Simulation summary

PET-OMAD-S (machine-learned potential) gives TiIrPt (#194) a cell volume V (6 atoms) of 87.90 Å³. PBEsol gives SrSi<sub>2</sub> (#164) a unit cell volume (Z = 1) of 68.58 Å³. r²SCAN gives BaRu<sub>4</sub>Sn<sub>6</sub> (#121) a conventional cell volume of 483.6 Å³ and a number of formula units Z of 2. HSE06+D3(BJ) predicts that Sn<sub>4</sub>S<sub>6</sub>TeSe (#8) has a cell volume of 568.3 Å³, a number of formula units Z of 2 and a volume per atom of 23.68 Å³. r²SCAN gives Ba<sub>6</sub>Ti<sub>5</sub>OS<sub>15</sub> (#20) a unit cell volume (108 atoms) of 2539 Å³. r²SCAN predicts that CaZnSi<sub>2</sub>P<sub>4</sub> (#7) has a unit cell volume of 341.3 Å³ and a number of atoms in the cell of 16. MACE-MPA-0 (machine-learned potential) gives Sc<sub>6</sub>Pd<sub>2</sub>Ga<sub>3</sub>Sn (#107) a unit cell volume of 464.5 Å³, a number of atoms in the cell of 24 and a volume per atom of 19.36 Å³. PET-OMat-S+D3(BJ) (machine-learned potential) predicts that SbP3Se6 (P21/m) has a cell volume V of 465.3 Å³ and a number of formula units Z of 2. r2SCAN+U predicts that RaW(PO4)2 (C2/m) has a unit cell volume (Z = 2) of 353.0 Å³ and a volume per atom of 14.71 Å³. r2SCAN+rVV10 predicts that TlIn<sub>4</sub>Al<sub>5</sub>F<sub>30</sub> (#2) has a unit cell volume (Z = 1) of 480.4 Å³. PBEsol gives SnSi<sub>4</sub>O<sub>9</sub> (#5) a unit-cell volume of 311.3 Å³ and a number of atoms in the cell of 28. r²SCAN predicts that W<sub>10</sub>Os<sub>2</sub>C<sub>7</sub> (#166) has a unit cell volume (hexagonal axes, 57 atoms) of 667.5 Å³.